Task: estimate the AM05 result for hcp aluminium in P6₃/mmc, hexagonal (5 GPa) (remark: doubtful: it includes the strain energy of another functional's geometry).
Answer: enthalpy relative to the bcc phase -74.52 meV/atom